Computed values

Within r2SCAN+rVV10, the (131) surface of NiPSe3 (space group C2/m, no. 12) (P-terminated, with Ni2Se6 beneath) is found to have an outward shift δz of outer P atoms with respect to mid-slab of 0.30 Å.